Simulation summary

KSbP2O8 [R-3] by PET-OMat-S (machine-learned potential) => volume of the conventional unit cell (hexagonal axes, 36 atoms) 536.3 Å³, volume per atom 14.90 Å³
calcium copper oxide Ca2Cu5O7 [P2/m] by r²SCAN+U+rVV10 => volume of the conventional unit cell 164.8 Å³, number of formula units Z 1
cuprous oxide [Pn-3m] by DFT-PBE => unit cell volume (6 atoms) 79.35 Å³
potassium manganese antimonide K2Mn5Sb4 [P-4m2] by DFT-r2SCAN => volume of the conventional unit cell (11 atoms) 304.5 Å³